According to HSE06 + SOC, holes in tantalum oxynitride (I41md) has a (S²σ/τ)_max at T = 300 K of 6.8 ×10¹⁰ W/(m K² s), a (S²σ/τ)_max at T = 600 K of 21 ×10¹⁰ W/(m K² s) and a (S²σ/τ)_max at T = 900 K of 46 ×10¹⁰ W/(m K² s).